compound & space group & theory & calculated direct band gap with SOC [eV] & measured \\
\hline
BaCuSiTe$_{3}$ & Pc & r2SCAN+rVV10 & 1.59 & - \\
C13H9N2O3ReS & P-1, no. 2 & r2SCAN+rVV10 & 1.76 & - \\
BaW$_{2}$TeO$_{9}$ & P2$_{1}$ & r²SCAN & 3.72 & - \\
TaIBr$_{3}$ & Immm & r2SCAN+rVV10 & 1.16 & - \\
chalcostibite copper antimony disulfide & - & r2SCAN+rVV10 & 1.01 & smallest direct gap = 1.6 eV (300 K, optical absorption) \\
TlLaSnBr$_{6}$ & P$\bar{3}$1c & r2SCAN+rVV10 & 2.99 & - \\